At the BEEF-vdW level, Ag2NiS4Sn (Fmm2, no. 42) shows a total magnetic moment of 0.00 μB/formula unit.
At the r²SCAN level, AlCaSi (I4_1md, no. 109) shows a total magnetic moment of 0.00 μB/formula unit.
According to r2SCAN+rVV10, C2Hf2Ti (C2/m, no. 12) has a total magnetic moment of 0.00 μB/formula unit.
At the r²SCAN level, CdHfO6RbTa (P2_1/m, no. 11) shows a total magnetic moment of 0.00 μB/formula unit.
According to BLYP, CoNi3Se4 (P-43m, no. 215) has a total magnetic moment of 1.39 μB/formula unit.
According to HSE, HfLuNO2 (P3m1, no. 156) has a total magnetic moment of 0.00 μB/formula unit.
At the PBEsol+D3(BJ)-ATM level, Chevrel-phase Mo6S8U (remark: other calculations of this phase find no net moment) shows a total magnetic moment of 2.00 μB/formula unit.
At the r2SCAN+rVV10 level, CsO6Pb2Sc (P-31m, no. 162) shows a total magnetic moment of 0.00 μB/formula unit.